Crystal, Space group, Theory, Result
ZrFeRhGa, "F-43m, no. 216", r²SCAN, conventional cell volume (Z = 4) 232.8 Å³
Ca2Au2Mg3ZnGa2, "C2, no. 5", PET-MAD-S 1.6 (machine-learned potential), unit-cell volume 419.3 Å³; number of formula units Z 2
La2GeI2, "Pmmn, no. 59", r²SCAN+rVV10, volume of the unit cell (10 atoms) 375.8 Å³
KTlPb2S3, "P21/m, no. 11", r²SCAN+rVV10, unit cell volume (14 atoms) 402.5 Å³
Be3Fe20C6, "Fm-3m, no. 225", PBE, volume of the unit cell 1105 Å³; number of formula units Z 4
Ni2AgCu3, "P4/mmm, no. 123", r²SCAN, volume of the conventional unit cell (Z = 1) 72.29 Å³
FeCu3PtPd4, "Fmm2, no. 42", PBEsol, volume of the unit cell 479.9 Å³; number of atoms in the cell 36
SrCaCdP2, "P3m1, no. 156", r²SCANh, cell volume V 129.8 Å³; number of atoms in the cell 5